Compound; Space group; Case; Functional; Filled surface-state position with respect to the VB maximum [eV]; Mean tensile surface stress (τ11 + τ22)/2 [N/m]
triclinic CsSnSe3; P-1; (100) slab, terminated by Se over CsSnSe; r2SCAN+rVV10; 0.14; 0.2